GAM run on PdSi₂ (space group Fm-3m), on the lattice of NiSi2 finished: electronic density of states near the Fermi level (within about 0.2 eV) = 0.290 states/eV per atom, avg. Fermi velocity v_F = 5.764 10⁵ m/s
HSE06 run on B2 MgAu, +1.5% biaxial strain in the (001) plane finished: electronic density of states near the Fermi level (within about 0.2 eV) = 0.249 states/eV per atom, avg. Fermi velocity v_F = 15.37 10⁵ m/s
optPBE-vdW run on AlCoSb (space group F-43m) finished: electronic density of states near the Fermi level (within about 0.2 eV) = 0.525 states/eV per atom, avg. Fermi velocity v_F = 5.695 10⁵ m/s, isotropic shear modulus μ (Hill approximation) = 50.81 GPa, E_VRH = 131.9 GPa, stiffness matrix element C11 = 175.8 GPa, stiffness matrix element C12 = 74.98 GPa
rMS-RPBEl run on Rh₄MoZr₅ (space group P4/mmm), (110) surface plane, 7.0 Å film finished: electronic density of states near the Fermi level (within about 0.2 eV) = 0.818 states/eV per atom
r2SCAN run on RuPtAl2 (space group P4/mmm) finished: electronic density of states near the Fermi level (within about 0.2 eV) = 0.157 states/eV per atom, avg. Fermi velocity v_F = 8.136 10⁵ m/s
HSE06 run on CuAg₅ (space group P-3m1) finished: electronic density of states near the Fermi level (within about 0.2 eV) = 0.237 states/eV per atom
r2SCAN run on Fe5Ir (space group C2/m) finished: electronic density of states near the Fermi level (within about 0.2 eV) = 0.508 states/eV per atom, spin polarisation in the vicinity of the Fermi level = -20.34 %, maximum local spin moment = 2.949 Bohr magnetons
PBEsol+SOC run on NaDyS2 (space group R-3m) finished: electronic density of states near the Fermi level (within about 0.2 eV) = 1.426 states/eV per atom, maximum local spin moment = 4.681 Bohr magnetons, magnitude of the largest atomic orbital magnetic moment = 2.594 Bohr magnetons
r2SCAN run on AlGa₂N₂As (space group P3m1) finished: electronic density of states near the Fermi level (within about 0.2 eV) = 0.130 states/eV per atom
r²SCAN+rVV10 run on AgAl3 (space group Pmmn), (010) surface, 6.0 Å film (remark: doubtful) finished: electronic density of states near the Fermi level (within about 0.2 eV) = 0.451 states/eV per atom
SCAN run on TlCr₂ (space group I4/mmm) finished: electronic density of states near the Fermi level (within about 0.2 eV) = 0.757 states/eV per atom, avg. Fermi velocity v_F = 3.603 10⁵ m/s
HISS run on Hf₂O (space group P-3m1) finished: electronic density of states near the Fermi level (within about 0.2 eV) = 0.173 states/eV per atom, avg. Fermi velocity v_F = 8.189 10⁵ m/s
LDA run on GaCoOsTi (space group F-43m) finished: electronic density of states near the Fermi level (within about 0.2 eV) = 0.249 states/eV per atom, avg. Fermi velocity v_F = 2.282 10⁵ m/s
PBEsol run on Cr₃N (space group P-6m2) finished: electronic density of states near the Fermi level (within about 0.2 eV) = 1.368 states/eV per atom, avg. Fermi velocity v_F = 1.914 10⁵ m/s, spin polarisation in the vicinity of the Fermi level = -3.54 %, maximum local spin moment = 0.223 Bohr magnetons
HISS run on LaAlSi (space group P-6m2), on the lattice of LaAlGe finished: electronic density of states near the Fermi level (within about 0.2 eV) = 0.170 states/eV per atom
HISS run on Fe3Pt (space group I4/mmm), (100) surface, 5.5 Å film (remark: doubtful: the run may have ended in a false, metastable or unconverged electronic or spin state) finished: electronic density of states near the Fermi level (within about 0.2 eV) = 0.216 states/eV per atom, spin polarisation in the vicinity of the Fermi level = -5.18 %, maximum local spin moment = 3.453 Bohr magnetons
MGGAC run on perovskite-type Rh₃LaB finished: electronic density of states near the Fermi level (within about 0.2 eV) = 0.708 states/eV per atom
LDA run on CuNiRu₂ (space group R-3m) finished: electronic density of states near the Fermi level (within about 0.2 eV) = 1.263 states/eV per atom, avg. Fermi velocity v_F = 3.213 10⁵ m/s
r²SCAN+rVV10 run on Zn₅Co₄Fe (space group P4/mmm) finished: electronic density of states near the Fermi level (within about 0.2 eV) = 0.669 states/eV per atom, spin polarisation in the vicinity of the Fermi level = -56.70 %, maximum local spin moment = 2.674 Bohr magnetons
r2SCAN run on CoV₇ (space group Pm-3), on the lattice of Ta7Co finished: electronic density of states near the Fermi level (within about 0.2 eV) = 1.626 states/eV per atom
rev-vdW-DF2 run on Al₄RuSc₅ (space group P4/mmm) finished: electronic density of states near the Fermi level (within about 0.2 eV) = 0.391 states/eV per atom
HSE06 run on W₂Nb (space group Cmmm), (100) surface plane, 6.4 Å film finished: electronic density of states near the Fermi level (within about 0.2 eV) = 0.791 states/eV per atom
PBEsol+SOC run on FeCo2Sn (space group P4/mmm), +1.6% biaxial strain in the (001) plane, other dimensions held finished: electronic density of states near the Fermi level (within about 0.2 eV) = 0.862 states/eV per atom, maximum local spin moment = 2.848 Bohr magnetons, magnitude of the largest atomic orbital magnetic moment = 0.078 Bohr magnetons
AM05 run on In₂Cu₂NiAuHf₂ (space group P-4m2) finished: electronic density of states near the Fermi level (within about 0.2 eV) = 0.229 states/eV per atom
r2SCAN run on Mo₈Ta (space group I4/mmm), (110) surface plane, 6.7 Å film finished: electronic density of states near the Fermi level (within about 0.2 eV) = 0.914 states/eV per atom
HISS+SOC run on HfCu4Ga (space group F-43m) finished: electronic density of states near the Fermi level (within about 0.2 eV) = 0.413 states/eV per atom, stiffness matrix element C11 = 120.0 GPa, stiffness matrix element C12 = 145.0 GPa, stiffness matrix element C44 = 68.18 GPa
HSE06 run on InFe₂N (space group P6₃/mmc) finished: electronic density of states near the Fermi level (within about 0.2 eV) = 0.368 states/eV per atom, spin polarisation in the vicinity of the Fermi level = -15.22 %, maximum local spin moment = 3.134 Bohr magnetons
HSE06 run on Sc₂LaNO₂ (space group P-3m1), (11-20) surface plane, 8.0 Å film finished: electronic density of states near the Fermi level (within about 0.2 eV) = 0.233 states/eV per atom
r2SCAN run on Zn₂Rh₄HfMg (space group P4/mmm) finished: electronic density of states near the Fermi level (within about 0.2 eV) = 0.326 states/eV per atom
rMS-RPBEl run on IrMnTaTi (space group F-43m) finished: electronic density of states near the Fermi level (within about 0.2 eV) = 0.881 states/eV per atom, avg. Fermi velocity v_F = 3.111 10⁵ m/s, maximum local spin moment = 0.000 Bohr magnetons
MGGAC run on Co2AlSn2 (space group P-3m1), +2% biaxial strain in the (10-10) plane finished: electronic density of states near the Fermi level (within about 0.2 eV) = 0.337 states/eV per atom
r2SCAN run on Ir₇Zr (space group Fm-3m), +2% uniaxial strain along [110], other dimensions held finished: electronic density of states near the Fermi level (within about 0.2 eV) = 0.723 states/eV per atom, ΔE vs. the undeformed cell = 10.67 meV/atom, uniaxial stress (+ tensile, − compressive) = 11.17 GPa